Calculated properties

yttrium magnesium palladium silicide (YMgPd5Si2) (P4/mmm) was studied in DFT (r2SCAN), where its mean Bader atomic volume of yttrium equals 13.5 Å³, its mean Bader atomic volume of magnesium equals 6.6 Å³, its mean Bader atomic volume of palladium equals 19.9 Å³ and its mean Bader atomic volume of silicon equals 14.9 Å³.